First-principles data

Mg₄CaBaP₄ (P2/m) by DFT-PBEsol -> unit-cell volume 230.1 Å³, number of formula units Z 1
Sn₃SiGe₄ (P4̄3m) by DFT-PBE -> cell volume 221.6 Å³, number of formula units Z 1, volume per atom 27.70 Å³
Y₄Sr₃S₈ (C2/m) by r2SCAN+rVV10 -> unit-cell volume (Z = 2) 745.2 Å³
Pt₃ZnO₇ (P2/m) by r2SCAN+U -> unit-cell volume (Z = 4) 505.1 Å³
Co₉MnLu₆Si₂ (P3̄m1) by DFT-r2SCAN -> unit cell volume 265.9 Å³, number of atoms in the cell 18
ordered BaAs₀.₂₅P₂.₇₅ (P1) by DFT-HSE06 -> unit cell volume (16 atoms) 408.8 Å³, volume per atom 25.55 Å³
Cu₆Na₄O₅ (P31c) by r2SCAN+U -> cell volume (Z = 2) 415.2 Å³
AlInMg₂ (R3̄m) by DFT-r2SCAN -> cell volume V (hexagonal axes) 256.3 Å³, number of formula units Z 3